Calculated properties

Formula  Symmetry  Case  Method  Remark  Computed electronic band gap [eV]
aluminum oxyfluoride  Pnma  -  r²SCAN  -  6.33
Ag₂Al₂S₃Te  C2  -  N12-SX  -  2.68
Ca₂O₈Pb₃  C2/m  -  DD-r2SCANH with spin-orbit coupling  -  3.29
Ga₃In₂NiY₃  P6̄2m  (101̄0) slab, t_film = 18.4 Å  HISS  -  0.00
Te₄TlY  P4/nbm  -  HSE06  -  0.54
CdAsP  Pna21  -  HSEsol  -  1.78
CuEuSb  P6₃/mmc  -  r²SCAN  -  0.00
CdO₆PtSn₂  Cmmm  uniaxial [001] strain of +1.5%  r2SCAN+SOC  -  0.00
PbSe₄Tl₂Zr  C2/c  -  r²SCAN  -  0.97
platinum monoboride  -  slab model of the (100) surface, ca. 8 Å thick, outermost platinum exchanged for palladium  HSE06  -  0.00
TlIrS2  P63/mmc  -  r²SCAN  doubtful: the gap is so narrow that the bands may be crossed or inverted  0.10
C7H9NO6S  P-1  -  HSE06  -  4.28